{"formula": "PrPO₄", "sg": "P2₁/c", "xc": "DFT (r2SCAN)", "unit cell volume (24 atoms) [Å³]": 300.5}
{"formula": "Fe₆GaSi", "sg": "R3̄m", "xc": "DFT (r2SCAN)", "unit cell volume (hexagonal axes) [Å³]": 279.2, "number of atoms in the cell": 24}
{"formula": "delta′-NbN", "sg": "P6₃/mmc", "xc": "DFT (PBE)", "unit cell volume (Z = 2) [Å³]": 42.93}
{"formula": "Li₂CrTc₃O₈", "sg": "R3m", "xc": "r2SCAN+U", "unit cell volume (hexagonal axes) [Å³]": 431.3, "number of atoms in the cell": 42}
{"formula": "Y2AlSi2", "sg": "Immm", "xc": "DFT (PBE)", "unit cell volume [Å³]": 204.3, "number of formula units Z": 2, "volume per atom [Å³]": 20.43}
{"formula": "NaGe₃SbTe₅", "sg": "R3m", "xc": "r2SCAN+rVV10", "unit cell volume (hexagonal axes, 30 atoms) [Å³]": 853.5, "volume per atom [Å³]": 28.45}
{"formula": "ordered Ga₀.₅Al₀.₅Sb", "sg": "P3m1", "xc": "DFT (PBEsol)", "unit cell volume [Å³]": 115.8, "number of atoms in the cell": 4}
{"formula": "K2Cr2S5", "sg": "Fdd2", "xc": "DFT (PBE)", "unit cell volume [Å³]": 2043, "number of atoms in the cell": 72}
{"formula": "PbZrO₃", "sg": "Amm2", "xc": "DFT (PBEsol)", "unit cell volume (10 atoms) [Å³]": 144.6}
{"formula": "TlCaReO5", "sg": "Cmcm", "xc": "DFT (r2SCAN)", "unit cell volume (32 atoms) [Å³]": 516.8, "volume per atom [Å³]": 16.15}
{"formula": "InGaAl2Sb4", "sg": "R3m", "xc": "rSCAN", "unit cell volume (hexagonal axes) [Å³]": 738.6, "number of formula units Z": 3}
{"formula": "InGaN₂", "sg": "P4̄m2", "xc": "rev-vdW-DF2", "unit cell volume [Å³]": 55.43, "number of formula units Z": 1, "volume per atom [Å³]": 13.86}
{"formula": "alpha-LiGaO2", "sg": "R-3m", "xc": "DFT (r2SCAN)", "unit cell volume (hexagonal axes) [Å³]": 105.5, "number of atoms in the cell": 12}
{"formula": "SnPtS₄", "sg": "P2/m", "xc": "PET-MAD-S 1.6+D3(BJ) (machine-learned potential)", "unit cell volume [Å³]": 124.3, "number of atoms in the cell": 6}
{"formula": "LaCoZn", "sg": "P-6m2", "xc": "DFT (PBEsol)", "unit cell volume (3 atoms) [Å³]": 59.45}
{"formula": "Ba₄As₂I", "sg": "R3̄m", "xc": "r2SCAN+rVV10", "unit cell volume (hexagonal axes, 21 atoms) [Å³]": 970.6}
{"formula": "Mg₃Zr₂O₇", "sg": "Cmc2₁", "xc": "DFT (r2SCAN)", "unit cell volume (48 atoms) [Å³]": 544.6, "volume per atom [Å³]": 11.35}
{"formula": "Zn3BeSi2O8", "sg": "R3", "xc": "DFT (r2SCAN)", "unit cell volume (hexagonal axes) [Å³]": 1426, "number of formula units Z": 9}
{"formula": "Zn₄OF₆", "sg": "P4₂/nmc", "xc": "DFT (r2SCAN)", "unit cell volume (22 atoms) [Å³]": 238.7, "volume per atom [Å³]": 10.85}
{"formula": "ordered W₀.₇₅Mo₀.₂₅S₀.₅Se₁.₅", "sg": "P3m1", "xc": "PBE+D3(BJ)", "unit cell volume [Å³]": 230.1, "number of atoms in the cell": 12}
{"formula": "chalcopyrite AgGaTe₂", "xc": "DFT (PBEsol)", "unit cell volume [Å³]": 477.2, "number of formula units Z": 4}
{"formula": "MnSe", "sg": "Cmcm", "xc": "DFT (PBE)", "unit cell volume [Å³]": 186.4, "number of atoms in the cell": 8}
{"formula": "Cu3NiTe4", "sg": "P-43m", "xc": "DFT (r2SCAN)", "unit cell volume (8 atoms) [Å³]": 191.6}
{"formula": "AgCu4NiSn2", "sg": "Amm2", "xc": "MACE-MPA-0 (machine-learned potential)", "unit cell volume [Å³]": 240.4, "number of atoms in the cell": 16}